DFT results

Crystal; Symmetry; System; Method; Electronic specific heat coefficient [mJ/(mol K²)]
trigonal Nb3Co8Pt; P3m1; at 12 GPa; PBEsol+DMFT; 68.36